Calculated properties

rev-vdW-DF2 gives Al3 As4 In1 in Pmm2, orthorhombic a unit-cell volume of 196.5 Å³, a number of atoms in the cell of 8 and a volume per atom of 24.56 Å³.
r²SCAN+rVV10 predicts that Ag1 Cl4 Hg1 in P2_1/c, monoclinic has a unit-cell volume (Z = 2) of 299.6 Å³.
r²SCAN gives InSbTe2 in I41/amd a unit-cell volume (Z = 4) of 502.6 Å³.
LDA gives NiTe2 in P63/mmc a unit-cell volume (6 atoms) of 135.6 Å³.